Computed values

| formula | space group | observed | method | remark | result |
|---|---|---|---|---|---|
| Ta4Nb2Al7 | R-3m, rhombohedral | - | r2SCAN meta-GGA | - | density 8.69 g/cm³; energy above competing phases 42 meV/atom; cohesive energy 5.72 eV/atom; states at Fermi level 0.61 per eV per atom |
| Ca2Al2SiO7 | P212121, orthorhombic | Ca2Al2SiO7 (melilite, P-421m): density 3.0387 g/cm³ (298 K, X-ray density) | r2SCAN meta-GGA | - | density 3.06 g/cm³; energy above competing phases 2 meV/atom; cohesive energy 6.31 eV/atom |
| amorphous Si70Sr30 oxynitride with 67% N | - | - | r2SCAN+rVV10 | a learned potential made the glass | density 3.41 g/cm³ |
| LiSr2HgSnBi | P3m1, trigonal | - | r2SCAN meta-GGA | - | density 6.54 g/cm³; energy above competing phases 12 meV/atom; cohesive energy 2.68 eV/atom; states at Fermi level 0.01 per eV per atom |
| Li3WCu3P4 | P-43m, cubic | - | r2SCAN+rVV10 | - | density 4.86 g/cm³; energy above competing phases -11 meV/atom; cohesive energy 4.12 eV/atom |
| WVSi2 | P4mm, tetragonal | - | r2SCAN meta-GGA | - | density 9.044 g/cm³; mean distance to the nearest neighbour 2.564 Å; lattice constant a 3.160 Å; lattice constant c 5.349 Å; mean distance from the V site to its 14 nearest neighbours 2.781 Å |
| Ni2TeS | P1, triclinic | - | r2SCAN+rVV10 | - | density 6.76 g/cm³; energy above competing phases 22 meV/atom; cohesive energy 4.20 eV/atom; states at Fermi level 0.45 per eV per atom |
| CoNiB | Ima2 | - | r2SCAN meta-GGA | - | density 8.29 g/cm³; energy above competing phases 47 meV/atom; cohesive energy 5.38 eV/atom; states at Fermi level 0.51 per eV per atom |
| Ba6Mn5O13 | C2, monoclinic | - | r2SCAN meta-GGA | - | density 5.76 g/cm³; energy above competing phases 62 meV/atom; cohesive energy 5.25 eV/atom |
| V2NiCu | P2/m, monoclinic | - | r2SCAN meta-GGA | - | density 7.69 g/cm³; energy above competing phases 51 meV/atom; cohesive energy 4.56 eV/atom; states at Fermi level 0.73 per eV per atom |
| a-Ge–Si–Te–Se (29 at.% Ge, 21 at.% Si, 42 at.% Te and 8 at.% Se) | - | - | r2SCAN+rVV10 | a learned potential made the glass | density 4.65 g/cm³ |
| amorphous Fe54Co24B22 | - | - | r2SCAN meta-GGA | a learned potential made the glass | density 7.595 g/cm³; mean coordination 12.18; mean bond length 2.445 Å; formation energy -0.010 eV/atom |
| BiZr8Te15 | C2/m, monoclinic | - | r2SCAN meta-GGA | - | density 6.15 g/cm³; energy above competing phases 30 meV/atom; cohesive energy 4.40 eV/atom; states at Fermi level 0.20 per eV per atom |
| Ca(BF4)2 | C2/c | - | r2SCAN meta-GGA | - | density 2.10 g/cm³ |
| FeV3O8 | C2, monoclinic | - | r2SCAN+U | - | density 2.07 g/cm³ |
| Ta2NbS6 | P-31m, trigonal | - | vdW-DF-cx | - | density 6.39 g/cm³; energy above competing phases 26 meV/atom; states at Fermi level 0.51 per eV per atom |